{"compound": "InNa3O2", "space_group": "#47", "method": "r2SCAN+D4", "unit cell volume [Å³]": 101.3, "number of formula units Z": 1}
{"compound": "Mg4CdTe5", "space_group": "R3m", "method": "DFT (PBE)", "conventional cell volume (hexagonal axes) [Å³]": 1044, "number of atoms in the cell": 30}
{"compound": "TiV3O8", "space_group": "#71", "method": "r2SCAN meta-GGA", "cell volume [Å³]": 238.6, "number of formula units Z": 2}
{"compound": "Co3(AsO4)2·8H2O", "space_group": "C2/m", "method": "r2SCAN+U+rVV10", "unit cell volume (Z = 2) [Å³]": 608.3}